When TiMoP (space group Pmmn, #59) is calculated with DFT (PBEsol) (remark: without LO-TO splitting), the highest Γ-point phonon frequency is 399 1/cm.

When KTlBr$_4$ (space group Pnna, #52) is calculated with r2SCANh (remark: without LO-TO splitting), the highest Γ-point phonon frequency is 206 1/cm.

We ran DFT (PBEsol) on ordered Rb$_{0.5}$K$_{1.5}$O (space group P$\bar{4}$m2, #115) (remark: without LO-TO splitting) and found that its highest Γ-point phonon frequency is 296 1/cm.

When YNaCs₂Sb₂ (space group Ibam, No. 72) is calculated with r2SCAN+rVV10 (remark: without LO-TO splitting), the highest Γ-point phonon frequency is 203 1/cm.